DFT results

L12 Mn3Ir (space group Pm-3m, #221) | DFT (PBE) | unit-cell volume 50.08 Å³ | number of atoms in the cell 4 | volume per atom 12.52 Å³
β-lanthanum metal | r²SCAN+D4 | unit cell volume (4 atoms) 146.6 Å³ | volume per atom 36.65 Å³
potassium magnesium orthovanadate (space group P63, #173) | r2SCAN meta-GGA | volume of the unit cell 234.4 Å³ | number of formula units Z 2
Zr6Co2Zn (space group Immm, #71) | r2SCAN meta-GGA | cell volume 701.3 Å³ | number of atoms in the cell 36
magnesium selenate (space group Cmcm, #63) | r²SCAN+rVV10 | unit cell volume (Z = 4) 284.6 Å³
L1₂-ordered Pt3Ag | HSE06 hybrid DFT | cell volume (Z = 1) 62.07 Å³ | volume per atom 15.52 Å³
TbMn6Ge6 (space group P6/mmm) | r2SCAN meta-GGA | cell volume 189.7 Å³ | number of formula units Z 1
NbOBr2F (space group Imm2, #44) | rev-vdW-DF2 | unit-cell volume 244.3 Å³ | number of atoms in the cell 10
NbCr6Ru6B8 (space group P6/m) | DFT (PBE) | volume of the conventional unit cell (Z = 1) 215.2 Å³
C8H8Br2O2 (space group P21/c, #14) | r²SCAN+rVV10 | unit cell volume (40 atoms) 455.2 Å³
CrO3 (space group Pmc21) | r²SCAN+rVV10 | cell volume V (8 atoms) 107.6 Å³
Al3BSb4 (space group Pmm2) | HSE06 hybrid DFT | volume of the unit cell 209.6 Å³ | number of atoms in the cell 8
YBiNi2O7 (space group Imma, #74) | r²SCAN+U | unit-cell volume (44 atoms) 490.2 Å³
bulk Janus 2H-molybdenum sulfoselenide | r²SCAN+D4 | cell volume (Z = 2) 116.3 Å³ | volume per atom 19.38 Å³
La3CuN (space group P4/mmm, #123) | DFT-LDA | cell volume V 112.8 Å³ | number of atoms in the cell 5
KYCu2P2 (space group P-3m1, #164) | r2SCAN meta-GGA | unit cell volume 120.4 Å³ | number of formula units Z 1 | volume per atom 20.07 Å³
Sr2Ir2CuSi3 (space group Amm2, #38) | DFT (PBEsol) | cell volume 296.3 Å³ | number of atoms in the cell 16 | volume per atom 18.52 Å³
TlIn3Br4 (space group Cmmm, #65) | r²SCAN+SOC | cell volume (16 atoms) 584.2 Å³
Ta6CoRh5 (space group Immm, #71) | r2SCAN meta-GGA | volume of the unit cell (24 atoms) 369.6 Å³
WMo2 (space group Fmmm, #69) | r2SCAN meta-GGA | unit-cell volume (12 atoms) 189.6 Å³
YAu3 (space group Pmmn, #59) | r²SCAN+D3 | cell volume (Z = 2) 155.5 Å³
MgCd6Se5Te2 (space group R3m) | r2SCAN meta-GGA | volume of the conventional unit cell (hexagonal axes, Z = 3) 1273 Å³ | volume per atom 30.31 Å³
ZnSnNb2O8 (space group C2/c) | r2SCAN meta-GGA | unit-cell volume 549.1 Å³ | number of atoms in the cell 48 | volume per atom 11.44 Å³
Ta3VNi2 (space group Fmm2, #42) | r2SCAN meta-GGA | cell volume (24 atoms) 355.0 Å³
RbGe3As3 (space group Pnma, #62) | r2SCAN meta-GGA | unit cell volume 775.3 Å³ | number of atoms in the cell 28
Pb3SSe2 (space group Immm, #71) | r2SCAN meta-GGA | volume of the conventional unit cell (12 atoms) 342.3 Å³
GaAl5SbAs5 (space group P3m1, #156) | SevenNet-l3i5 (machine-learned potential) | unit cell volume (Z = 1) 296.6 Å³
SrRuO3 (space group Cmcm) | DFT (PBEsol) | volume of the unit cell (20 atoms) 237.5 Å³
NaSnP (space group R3m, #160) | r²SCAN+rVV10 | volume of the unit cell (hexagonal axes, Z = 3) 229.6 Å³ | volume per atom 25.51 Å³
GeTiO3 (space group Amm2) | r2SCAN meta-GGA | volume of the unit cell 121.7 Å³ | number of atoms in the cell 10
hafnium zirconate (space group Cmmm, #65) | r2SCAN meta-GGA | unit cell volume (12 atoms) 151.7 Å³ | volume per atom 12.64 Å³
SrPbSe2 (space group P4/mmm, #123) | vdW-DF-C09 | unit cell volume (Z = 1) 117.7 Å³ | volume per atom 29.42 Å³